First-principles data

[AMSET without the carriers' screening of phonons (r2SCAN's bands fitted to HSE06's, with spin-orbit coupling)] RbLaSe4 (P4/nbm): Seebeck coefficient with 10¹⁹ electrons per cm³ at 900 K by AMSET = -543 μV/K, rate at which polar phonons scatter electrons in the pure crystal at 900 K = 412.4 per ps